Simulation summary

| Compound | Symmetry | Case | Method | Remark | Result |
|---|---|---|---|---|---|
| Ti5Ta5Si6 | Amm2 | neutral tantalum vacancy defect (Vac_Ta) (next to 5 Si, 4 Ta and 6 Ti), 32-atom simulation cell | SCAN+rVV10 | - | density of states within about 0.4 eV of the Fermi level 0.639 states/eV per atom |
| As2Se3 | P-3m1 | sheet, 3 layers | PET-MAD-S 1.6+D3(BJ) (machine-learned potential) | - | cleavage energy 0.36 J/m² |
| BaPt6B4 | P-3m1 | - | DFT (r2SCAN) | - | field gradient Vzz (Ba) 13.9 ×10²¹ V/m²; field gradient's asymmetry (Ba) 0.00; quadrupole coupling size (Ba) 79.5 MHz; highest NQR line (Ba) 39.8 MHz |
| Na3H5Se4O16 | P-1 | n-type carriers | HSE06 + spin-orbit coupling | - | Seebeck coefficient at 600 K (doping 1e+18 per cm³) -518 μV/K; Seebeck coefficient at 600 K (doping 1e+19 per cm³) -322 μV/K; Seebeck coefficient at 600 K (doping 1e+20 per cm³) -143 μV/K |
| (011)-oriented Hf3Ni7 surface | P-1 | treated as non-magnetic | DFT (r2SCAN) | - | surface energy 2.33 J/m² |
| Ga8BiAs7 | F-43m | - | DFT (r2SCAN) | - | net moment 0.00 μB per atom |
| Ta4AlC2P | P-6m2 | - | DFT (r2SCAN) | metallic, and in good metals electrons carry most of the heat | bulk over shear modulus 1.60; longitudinal sound speed 5.75 km/s; transverse sound speed 3.36 km/s; mean sound speed 3.72 km/s; Debye temperature 460 K; minimum lattice thermal conductivity 1.2 W/(m K) |
| cubic CuRh2O4 | - | - | DFT (r2SCAN) | - | mean spins with what they induce (Cu) 1 μB |
| ordered Hf0.5Zr0.5Se3 | Pm | - | r2SCAN+rVV10 | - | field gradient Vzz (Hf) 3.67 ×10²¹ V/m²; field gradient's asymmetry (Hf) 0.53; quadrupole coupling size (Hf) 299 MHz; highest NQR line (Hf) 62.2 MHz; field gradient Vzz (Zr) 0.85 ×10²¹ V/m²; field gradient's asymmetry (Zr) 0.45 |
| BaSeS2 | P-421m | 600 K | r2SCAN+rVV10 | - | cubic forces at classical thermal displacements percent of harmonic 29; four phonon percent of heat carrying phonons scattering 12; tunnelling percent of conductivity 10 |
| Sc2RhPtAl4 | Amm2 | - | DFT (r2SCAN) | - | elastic constant (C11) 156 GPa; elastic constant (C12) 108 GPa; elastic constant (C13) 78.6 GPa; elastic constant (C22) 202 GPa; elastic constant (C23) 81.6 GPa; elastic constant (C33) 190 GPa |
| La(CN2)Cl | P21/m | magnesium incorporated on the lanthanum sublattice (Mg_La) | r2SCAN with HSE06 band edges | further charges may be stable | unpaired electrons (charge 0) 1; unpaired electrons (charge -1) 0.00 |
| Pt4B | I41/amd | - | DFT (r2SCAN) | - | absorption of a small sphere in water (400 to 700 nm) 20 μm²/μm³; absorption of a small sphere in water (700 to 1350 nm) 4.4 μm²/μm³ |
| Sr2NiTaO6 | I4/m | - | r2SCAN+U | - | sizes of spin moments (with spin-orbit coupling, Ni) 1.05 μB |
| Fe5Rh | Cmmm | - | DFT (r2SCAN) | - | net moment 2.47 μB per atom |
| KYGe2Cl8 | P-1 | - | r2SCAN+rVV10 | - | field gradient Vzz (Ge) -12.1 ×10²¹ V/m²; field gradient's asymmetry (Ge) 0.38; quadrupole coupling size (Ge) 57.3 MHz; highest NQR line (Ge) 9.43 MHz |
| BaSrTi2O6 (100) [perovskite (110)] contacted by LaH2 (110) | - | - | r2SCAN+rVV10 with HSE06 band edges | this method failed a lab check: a barrier's change between two metals on one substrate | electron barrier 0.03 eV; hole barrier 3.27 eV |
| Cs2O8IBr | I-4m2 | +1% biaxial strain in the (001) plane | PET-OMat-S+D3(BJ) (machine-learned potential) | - | energy relative to the unstrained cell 0.389 meV/atom; mean in-plane stress, positive in tension 0.280 GPa |
| La8PtSe4S3 | R-3m | - | r2SCAN+rVV10 | - | field gradient Vzz (S) -1.09 ×10²¹ V/m²; field gradient's asymmetry (S) 0.42; quadrupole coupling size (S) 1.83 MHz; highest NQR line (S) 0.940 MHz |
| Y2RuGe | Amm2 | - | DFT (r2SCAN) | - | elastic constant (C11) 112 GPa; elastic constant (C12) 83.7 GPa; elastic constant (C13) 77.8 GPa; elastic constant (C22) 140 GPa; elastic constant (C23) 55.6 GPa; elastic constant (C33) 123 GPa |
| VSnO4 | Cmmm | - | HISS | - | calculated band gap 4.04 eV |
| Y2Fe17N3 | P63/mmc | - | DFT (r2SCAN) | - | field gradient Vzz (N) -1.73 ×10²¹ V/m²; field gradient's asymmetry (N) 0.09; quadrupole coupling size (N) 0.857 MHz; highest NQR line (N) 0.661 MHz |
| PtNi8 | I4/mmm | spins ferromagnetic | r2SCAN+rVV10 | - | density of states within about 0.4 eV of the Fermi level 1.172 states/eV per atom; spin polarisation near the Fermi level -74.38 %; largest spin moment on one atom 0.835 μB |
| Sr2Zr7O16 | R-3 | lithium incorporated on the strontium sublattice (Li_Sr) | r2SCAN with HSE06 band edges | - | transition level above valence band (+2/+1) 0.98 eV; transition level below conduction band (+2/+1) 4.68 eV; transition level above valence band (+1/-1) 1.31 eV; transition level below conduction band (+1/-1) 4.36 eV |
| CuGa2AsTe2 | I-4m2 | - | r2SCAN+rVV10 and r2SCAN | - | largest longitudinal e 0.16 C/m²; largest longitudinal d 1.9 pC/N; largest shear d 3.3 pC/N; size of hydrostatic d 0.0 pC/N; largest longitudinal g 15.1 mV m/N; largest thickness coupling k2 0.2 % |
| Y4GeO8 | Pnma | magnesium incorporated on the yttrium sublattice (Mg_Y), 8d site (0.1, 0.01, 0.53) | r2SCAN with HSE06 band edges | - | unpaired electrons (charge +2) 1; unpaired electrons (charge +1) 0.00; unpaired electrons (charge -1) 0.00 |
| Mg2CdO3 | Cc | - | DFT (r2SCAN) | - | electronic permittivity 3.50; ionic permittivity 3.39; refractive index 1.87; birefringence 0.006; reflectance below the gap 0.092; electronic polarisability 8.55 Å³ per formula unit |
| CaMg2WO6 | R3 | - | DFT (r2SCAN) | - | elastic constant (C11) 246 GPa; elastic constant (C12) 105 GPa; elastic constant (C13) 72.9 GPa; elastic constant (C33) 224 GPa; elastic constant (C44) 63.3 GPa; elastic constant (C14) 7.6 GPa |
| BaFe2Al9 | P6/mmm | (0001) surface, ending in half a plane of Al over BaFe2Al3 | DFT (r2SCAN) | - | work function 3.99 eV |
| LiMg4RhF12 | I41md | - | DFT (r2SCAN) | - | shear modulus 44 GPa; Young's modulus 114 GPa |
| InAl5P6 | R3 | - | DFT-PBEsol | - | mean electron mass 0.33 electron masses |
| NaPdH2F8 | P-1 | - | r2SCAN+rVV10 | - | electrons per atom (filled shells, Pd 4d) 7.3; band centre from the valence band top (filled shells, Pd 4d) -4.28 eV; electrons per atom (filled shells, H 1s) 0.2; band centre from the valence band top (filled shells, H 1s) -5.74 eV; electrons per atom (filled shells, F 2p) 5.5; band centre from the valence band top (filled shells, F 2p) -2.35 eV |